First-principles data

1. CaMnRuAs2 in I-4m2, #119: r2SCAN formation energy relative to the convex hull 128 meV atom⁻¹, atomisation energy per atom 4.17 eV per atom, N(EF) 0.47 per eV per atom, Sommerfeld constant without mass enhancement 5.55 mJ/(mol K²), crystallographic density Dx 6.17 g/cm3
2. NaZnSb in P4/nmm: r2SCAN formation energy relative to the convex hull 9 meV atom⁻¹, atomisation energy per atom 2.11 eV per atom, N(EF) 0.08 per eV per atom, Sommerfeld constant without mass enhancement 0.57 mJ/(mol K²), crystallographic density Dx 4.80 g/cm3, ΔHf (incl. SOC) -0.410 eV per atom
3. MnPd12Cu3 in P4/mmm, #123: r2SCAN formation energy relative to the convex hull 8 meV atom⁻¹, atomisation energy per atom 4.15 eV per atom, N(EF) 0.92 per eV per atom, Sommerfeld constant without mass enhancement 34.7 mJ/(mol K²), crystallographic density Dx 11.04 g/cm3
4. LaNi2Sn in Pmma, #51: r2SCAN formation energy relative to the convex hull 21 meV atom⁻¹, atomisation energy per atom 4.61 eV per atom, N(EF) 0.77 per eV per atom, Sommerfeld constant without mass enhancement 7.24 mJ/(mol K²), crystallographic density Dx 7.87 g/cm3, ΔHf (incl. SOC) -0.490 eV per atom
5. Ba2PdCuAl6 in R-3m: r2SCAN formation energy relative to the convex hull 63 meV atom⁻¹, atomisation energy per atom 3.74 eV per atom, N(EF) 0.26 per eV per atom, Sommerfeld constant without mass enhancement 6.1 mJ/(mol K²), crystallographic density Dx 4.42 g/cm3
6. Y4Rh3 in R-3m, #166: r2SCAN formation energy relative to the convex hull 12 meV atom⁻¹, atomisation energy per atom 5.47 eV per atom, N(EF) 0.46 per eV per atom, Sommerfeld constant without mass enhancement 7.63 mJ/(mol K²), crystallographic density Dx 7.00 g/cm3
7. Ti3Mo2Rh in P4/mmm: r2SCAN formation energy relative to the convex hull 58 meV atom⁻¹, atomisation energy per atom 5.49 eV per atom, N(EF) 0.95 per eV per atom, Sommerfeld constant without mass enhancement 13.44 mJ/(mol K²), crystallographic density Dx 7.92 g/cm3
8. InZrTe in I4/mmm, #139: r2SCAN formation energy relative to the convex hull 68 meV atom⁻¹, atomisation energy per atom 4.13 eV per atom, N(EF) 0.43 per eV per atom, Sommerfeld constant without mass enhancement 3.00 mJ/(mol K²), crystallographic density Dx 7.63 g/cm3, ΔHf (incl. SOC) -0.680 eV per atom
9. LaYAu in Amm2: r2SCAN formation energy relative to the convex hull 46 meV atom⁻¹, atomisation energy per atom 4.45 eV per atom, N(EF) 0.78 per eV per atom, Sommerfeld constant without mass enhancement 5.52 mJ/(mol K²), crystallographic density Dx 8.11 g/cm3, ΔHf (incl. SOC) -0.656 eV per atom
10. SrAg10Ga2 in Fmmm, #69: r2SCAN formation energy relative to the convex hull 44 meV atom⁻¹, atomisation energy per atom 2.88 eV per atom, N(EF) 0.29 per eV per atom, Sommerfeld constant without mass enhancement 8.8 mJ/(mol K²), crystallographic density Dx 8.86 g/cm3
11. YCo2B2 in C2/c, #15: r2SCAN formation energy relative to the convex hull 77 meV atom⁻¹, atomisation energy per atom 5.64 eV per atom, N(EF) 0.24 per eV per atom, Sommerfeld constant without mass enhancement 2.80 mJ/(mol K²), crystallographic density Dx 6.44 g/cm3
12. Tb10Mn13C18 in I-43m, #217: r2SCAN formation energy relative to the convex hull 0.0 meV atom⁻¹, N(EF) 0.10 per eV per atom, Sommerfeld constant without mass enhancement 9.4 mJ/(mol K²), crystallographic density Dx 7.91 g/cm3, total magnetic moment without the 4f contribution 5.03 μB per formula unit
13. VWO4 in Pbcn, #60: r2SCAN+U formation energy relative to the convex hull 51 meV atom⁻¹, N(EF) 0.06 per eV per atom, Sommerfeld constant without mass enhancement 0.78 mJ/(mol K²), crystallographic density Dx 7.79 g/cm3, Fermi-level DOS including spin-orbit effects 0.05 per eV per atom
14. Mg2Pd2Pt3 in C2/m: r2SCAN formation energy relative to the convex hull 51 meV atom⁻¹, atomisation energy per atom 4.65 eV per atom, N(EF) 0.66 per eV per atom, Sommerfeld constant without mass enhancement 10.85 mJ/(mol K²), crystallographic density Dx 13.08 g/cm3, ΔHf (incl. SOC) -0.541 eV per atom
15. MgHf12In3 in P4/mmm: r2SCAN formation energy relative to the convex hull 27 meV atom⁻¹, atomisation energy per atom 5.44 eV per atom, N(EF) 0.85 per eV per atom, Sommerfeld constant without mass enhancement 31.8 mJ/(mol K²), crystallographic density Dx 12.11 g/cm3, ΔHf (incl. SOC) -0.110 eV per atom
16. Ti6Nb5Pt in Immm, #71: r2SCAN formation energy relative to the convex hull 90 meV atom⁻¹, atomisation energy per atom 5.64 eV per atom, N(EF) 1.45 per eV per atom, Sommerfeld constant without mass enhancement 41.2 mJ/(mol K²), crystallographic density Dx 7.74 g/cm3, ΔHf (incl. SOC) -0.143 eV per atom